* In2GaAlP4 (P3m1): PBE cell volume 188.5 Å³, number of formula units Z 1
* Zr4NbV3W4 (#10): PBEsol volume of the conventional unit cell 209.7 Å³, number of formula units Z 1
* zircon-type ZrSiO4: r2SCANh cell volume V (Z = 4) 260.9 Å³
* GaBP2 (#156): LDA volume of the conventional unit cell (Z = 1) 61.91 Å³, volume per atom 15.48 Å³
* Heusler MnFe2Si: SevenNet-0 (machine-learned potential) volume of the conventional unit cell (Z = 4) 174.3 Å³
* PtNi (#187): EAM (force field) cell volume (Z = 1) 25.03 Å³
* Na2PtO3 (C2/m): HSE06 cell volume V (Z = 4) 269.2 Å³
* Nb7Bi (#229): r2SCAN volume of the unit cell (16 atoms) 299.0 Å³